Simulation summary

Q: What does strained cells' stresses (r²SCAN+rVV10) give for wurtzite MgSe?
A: The P-wave modulus (AMSET input) is 74 GPa.

Q: What does r²SCAN+U give for RbLuNiO3 [Cmcm]?
A: The formation energy from the elements is -2.29 eV atom⁻¹.

Q: What does MS1 give for substitutional nitrogen on the oxygen site (site 5 of 8) in Mg2Sc3GaO8 [Cm] (1/16 substitution)?
A: The net magnetic moment of the simulation cell (spin only) is 1 μB and the maximum local spin moment is 0.535 μB.

Q: What does HSE give for YInGa2Br6 [R3]?
A: The calculated E_g^dir is 3.65 eV and the calculated band gap including spin-orbit coupling is 3.56 eV.

Q: What does r²SCAN + spin-orbit coupling give for positive charge carriers (holes) in tetragonal Ruddlesden-Popper Sr3Hf2O7 [I4/mmm]?
A: The thermopower at 600 K for a doping level of 1e+18 cm⁻³ is 766 μV/K, the thermopower at 600 K for a doping level of 1e+19 cm⁻³ is 568 μV/K, the thermopower at 600 K for a doping level of 1e+20 cm⁻³ is 372 μV/K and the thermopower at 600 K for a doping level of 1e+21 cm⁻³ is 197 μV/K.

Task: estimate the r²SCAN result for Ba2Ag6InAl [C2/m].
Answer: stiffness coefficient c46 -5.4 GPa

Q: What does r²SCAN+rVV10 with HSE06 band edges give for substitutional chromium on the tin site in MgSnAsP [I212121] (in the growth regime where the defect forms most readily)?
A: The defect formation energy at the valence band maximum (q = +2) is 2.33 eV, the defect formation energy at the valence band maximum (q = +1) is 1.77 eV, the defect formation energy at the valence band maximum (q = 0) is 1.88 eV, the defect formation energy at the valence band maximum (q = -1) is 3.02 eV, the defect formation energy at the valence band maximum (q = -2) is 4.81 eV and the defect formation energy at the valence band maximum (q = -3) is 7.18 eV.

Q: What does r²SCAN give for SrCu2S2 [I4/mmm]?
A: The bulk modulus is 77 GPa.